Computed values

Task: estimate the r²SCAN result for Ni<sub>3</sub>Zn<sub>2</sub>Ga in P-3m1.
Answer: unit-cell volume (6 atoms) 70.08 Å³

Q: What does r2SCAN+rVV10 give for YBiO2Cl2 in P4mm?
A: The unit cell volume is 104.9 Å³, the number of atoms in the cell is 6 and the volume per atom is 17.49 Å³.